First-principles data

ZnPt3O6 (Cmmm)
functional: DFT (r2SCAN)
compression modulus: 221 GPa

RuNi8Te8 (Fm-3m)
functional: DFT (r2SCAN)
compression modulus: 98 GPa